Computed values

DFT (r2SCAN) predicts that monoclinic Ca3Ga4Mg7 (C2/m) has a single-crystal elastic constant C11 of 80.5 GPa, a single-crystal elastic constant C12 of 25.7 GPa, a single-crystal elastic constant C13 of 20.3 GPa, a single-crystal elastic constant C22 of 85.0 GPa, a single-crystal elastic constant C23 of 29.1 GPa and a single-crystal elastic constant C33 of 71.4 GPa.
DFT (r2SCAN) gives monoclinic CNNa (Cc) (at 0.5 gigapascals) a V/N of 15.7 Å^3/atom.
r2SCAN+rVV10 gives rhombohedral Br2NaTl (R-3m) a V/N of 30.5 Å^3/atom.
r2SCAN+rVV10 with HSE06 band edges predicts that the cubic GaSb(110)/cubic CdF2(110) interface has a barrier height for holes going from the film to the substrate of 5.10 eV and a barrier height for electrons going from the substrate to the film of 0.494 eV.
hybrid DFT (HSE06) predicts that N on O's site next to N on O's site in ZrSiO4 (I41/amd) (remark: N_O–N_O(+4) may not be converged; the host may rearrange around N_O–N_O(+4); shallow levels aren't counted) has a most positive stable charge state of 4 e.
DFT (r2SCAN) gives cubic LaMgPd4 (F-43m) an unscreened plasma energy of the conduction electrons of 3.82 eV, an energy of the lowest-lying plasmon of 9.07 eV, an αs (opaque sample) of 42 %, a T_lum (film thickness 10 nm) of 23 % and a mean imaginary dielectric constant ε₂ due to interband transitions at wavelengths of 800 to 2500 nm of 37.
r2SCAN+U gives triclinic Cl7Tl3U (P1) a calculated smallest direct band-gap energy Eg,dir of 1.68 eV and a calculated electronic band gap Eg with SOC included of 1.53 eV.
optB88-vdW predicts that the (100) surface of PdZn3 (I4/mmm) (5.7 Å film) has a work function Φ of 4.42 eV.
hybrid DFT (HSE06) predicts that triclinic CaO7Ti2Zr (P-1) has a calculated electronic band gap of 4.64 eV.
HSE06 with spin–orbit coupling gives holes in SrSiN2 (P21/c) a maximum power factor per unit relaxation time (PF/τ) for Seebeck magnitudes ≥ 100 μV/K at 300 K of 10 ×10¹⁰ W/(m K² s).
DFT (r2SCAN) gives cubic Y2O3 (Ia-3) (at 300 K) a frequency at which the normalised accumulated lattice thermal conductivity reaches 50% of 60 cm⁻¹ and a frequency at which the normalised accumulated lattice thermal conductivity reaches 90% of 142 cm⁻¹.
DFT (r2SCAN) predicts that KHg2InSe4 (I222) (+3% shear strain between [100] and [010]) has a mean nearest-neighbour distance of 2.629 Å, a shortest Se nearest-neighbour distance of 2.473 Å and a d_max from Se to its first coordination shell of 2.615 Å.
DFT (r2SCAN) predicts that orthorhombic InO4Ta (Cmmm) has an n-type DOS effective mass of 0.81 m_0, an effective DOS Nc (T = 300 K) of 1.8e+19 cm⁻³, a spacing of the two lowest CBs of 1.61 eV, a valence-band hole effective mass of 2.1 m_0, a hole density-of-states effective mass of 2.0 m_0 and an effective density of states in the valence band at 300 K of 7.1e+19 cm⁻³.
DFT (r2SCAN) predicts that tetragonal Au3HfPd4 (P4/mmm) has a single-crystal elastic constant C11 of 233 GPa, a single-crystal elastic constant C12 of 135 GPa, a single-crystal elastic constant C13 of 152 GPa, a single-crystal elastic constant C33 of 222 GPa, a single-crystal elastic constant C44 of 83.9 GPa and a single-crystal elastic constant C66 of 64.9 GPa.
HSE12 predicts that rhombohedral Nb4Ti (R-3m) has a lowest Γ-point phonon frequency excluding acoustic modes (imaginary reported as negative) of 80.96 cm⁻¹.
rVV10 predicts that orthorhombic Ca2FP (Pmmn) (biaxial ε∥ = +3%, (001) plane) has a calculated electronic band gap of 1.32 eV.